DFT results

Q: What does r2SCAN meta-GGA give for ZrMn3Ni12 [P4/mmm]?
A: The Drude plasma energy ħΩ_p is 3.39 eV, the RMS Fermi velocity is 3.50 ×10⁵ m/s, the product of resistivity and mean free path is 18.2 ×10⁻¹⁶ Ω m², the minimum unscreened plasma frequency is 2.55 eV, the ωp,max is 3.74 eV and the product of bulk resistivity and mean free path (ρ0λ) along the optimal axis is 14.9 ×10⁻¹⁶ Ω m².